rhombohedral AlHf₂N (R-3m, no. 166) was studied in r2SCAN, where its shear modulus equals 96.1 GPa, its Young modulus equals 240 GPa, its Poisson's ratio equals 0.25, its density equals 10.5 g/cm^3, its K equals 160 GPa and its A_U equals 0.74. FeAl2B2 (P4/mbm) was studied in r2SCAN, where its shear modulus equals 135 GPa, its Young modulus equals 330 GPa, its Poisson's ratio equals 0.22, its density equals 4.58 g/cm^3, its K equals 195 GPa and its A_U equals 0.53. Within r2SCAN, tetragonal Au₄MgPd₄ (I4/mmm, no. 139) is found to have a shear modulus of 47.2 GPa, a Young modulus of 129 GPa, a Poisson's ratio of 0.36, a density of 14.2 g/cm^3, a K of 156 GPa and an A_U of 0.66. Within r2SCAN, tetragonal GeNbZr (I4/mmm, no. 139) is found to have a shear modulus of 68 GPa and a Young modulus of 177 GPa. Within r2SCAN, TmMgIn (P-62m) is found to have a shear modulus of 47 GPa and a Young modulus of 111 GPa. cubic NiRh₇ (Fm-3m, no. 225) was studied in r2SCAN, where its shear modulus equals 148 GPa, its Young modulus equals 376 GPa, its Poisson's ratio equals 0.27, its density equals 12 g/cm^3, its K equals 267 GPa and its A_U equals 0.37. B19 MoPt was studied in r2SCAN+rVV10, where its shear modulus equals 155 GPa and its Young modulus equals 398 GPa. Within r2SCAN+rVV10, tetragonal LiRbSe (P4/nmm, no. 129) is found to have a shear modulus of 14.3 GPa, a Young modulus of 36.1 GPa, a Poisson's ratio of 0.26, a density of 3.65 g/cm^3, a K of 25.6 GPa and an A_U of 0.75. monoclinic BS₅Ta₄ (C2/m, no. 12) was studied in r2SCAN, where its shear modulus equals 66 GPa and its Young modulus equals 159 GPa. Within r2SCAN, cubic CoPS (P2₁3, no. 198) is found to have a shear modulus of 139 GPa, a Young modulus of 323 GPa, a Poisson's ratio of 0.16, a density of 5.13 g/cm^3, a K of 159 GPa and an A_U of 0.20. Experimentally, CoPS (pyrite-type derivative) has a density of 5.08 g/cm³ (298 K, tetragonal, X-ray density). triclinic Ba₇O₃₂Sr₈Ta (P1, no. 1) was studied in r2SCAN, where its shear modulus equals 31 GPa and its Young modulus equals 81 GPa. tetragonal Ge₃Ta₅ (I4/mcm, no. 140) was studied in r2SCAN, where its shear modulus equals 108 GPa and its Young modulus equals 276 GPa.